Computed values

[optB86b-vdW] GaCl3 in C2/m: conventional cell volume = 459.7 Å³, number of atoms in the cell = 16
[MACE-MPA-0 (machine-learned potential)] RuFeCoSi in F-43m: unit-cell volume = 194.7 Å³, number of atoms in the cell = 16, volume per atom = 12.17 Å³
[r²SCAN] Cr2Si in P31m: cell volume = 118.9 Å³, number of formula units Z = 3, volume per atom = 13.21 Å³
[GGA-PBEsol] orthorhombic Sc4Ni8Pt8Zn3Au in Fmm2: unit cell volume (96 atoms) = 1389 Å³, volume per atom = 14.47 Å³
[GGA-PBE] cubic NiGeSe in P213: volume of the conventional unit cell (Z = 4) = 199.9 Å³
[PET-OMAD-S+D3(BJ) (machine-learned potential)] orthorhombic Na2HgBr4 in Cmmm: unit cell volume = 377.7 Å³, number of formula units Z = 2, volume per atom = 26.98 Å³
[GGA-PBEsol] NaAuIn2S4 in I-42m: cell volume V (Z = 2) = 396.3 Å³
[r2SCAN+rVV10] monoclinic Ba2AgF7 in C2/m: cell volume = 321.2 Å³, number of formula units Z = 2
[r2SCAN+D4] tetragonal Ag2HgGeTe4 in I-42m: unit-cell volume = 509.3 Å³, number of formula units Z = 2
[HSE] rhombohedral Zr2AgAl3 in R-3m: cell volume V (hexagonal axes, Z = 3) = 321.3 Å³, volume per atom = 17.85 Å³
[HSE] rhombohedral Rh3Cu2 in R-3m: unit cell volume (hexagonal axes, 15 atoms) = 195.3 Å³
[DFT-LDA] trigonal TePCl in P3m1: volume of the unit cell = 70.14 Å³, number of formula units Z = 1
[MS-B86bl] trigonal SrLaAg2Ga2 in P-3m1: volume of the unit cell (6 atoms) = 152.8 Å³
[GGA-PBE] Ni5Ga3 in Cmmm: unit cell volume (Z = 2) = 191.5 Å³
[r²SCAN] cubic ZnAl in Pm-3m: unit cell volume = 31.02 Å³, number of formula units Z = 1, volume per atom = 15.51 Å³
[MACE-MPA-0 (machine-learned potential)] orthorhombic TaSi4CGe4 in Imm2: conventional cell volume = 388.7 Å³, number of atoms in the cell = 20